Simulation summary

Q: What does rev-vdW-DF2 give for stannic sulfide (No. 137)?
A: The unit cell volume is 154.5 Å³ and the number of formula units Z is 2.

Task: estimate the PET-OMat-S (machine-learned potential) result for Au3Ni (No. 12).
Answer: cell volume V 130.2 Å³, number of atoms in the cell 8 and volume per atom 16.28 Å³

Task: estimate the WC result for ordered Sc0.5In0.5N (No. 166).
Answer: volume of the conventional unit cell (hexagonal axes) 144.0 Å³, number of atoms in the cell 12 and volume per atom 12.00 Å³

Q: What does LDA give for Sc2MgGeO6 (No. 164)?
A: The conventional cell volume is 113.4 Å³ and the number of formula units Z is 1.